Calculated properties

According to PET-OMat-S (machine-learned potential), Pd₂Si (space group #194) has a unit-cell volume of 86.52 Å³ and a number of formula units Z of 2.
At the HSEsol level, AuBa₆Bi₅Cl₃₀ (space group #2) shows a unit-cell volume (Z = 1) of 1352 Å³ and a volume per atom of 32.20 Å³.